DFT results

NaCaAsO$_4$ in Pnma, #62 (at a temperature of 600 K) was studied in DFT-r2SCAN, where its κ$_{lat}$ equals 2.0 W/m-K, its isotopically pure lattice thermal conductivity equals 2.0 W/m-K, its κ$_{ph}$ with boundary scattering for 100 nm grains equals 1.8 W/m-K, its thermal diffusivity α (lattice only) equals 0.75 mm²/s, its volumetric heat capacity at constant volume equals 2.68 MJ/(m³ K) and its heat-capacity-weighted phonon–phonon linewidth in per cent of frequency equals 5.9.
Within DFT-r2SCAN, Pr2ThS5 in Pnma (at 600 K) is found to have a κ$_{lat}$ of 1.3 W/m-K, an isotopically pure lattice thermal conductivity of 1.3 W/m-K, a κ$_{ph}$ with boundary scattering for 100 nm grains of 1.1 W/m-K, a thermal diffusivity α (lattice only) of 0.78 mm²/s, a volumetric heat capacity at constant volume of 1.69 MJ/(m³ K) and a heat-capacity-weighted phonon–phonon linewidth in per cent of frequency of 4.8.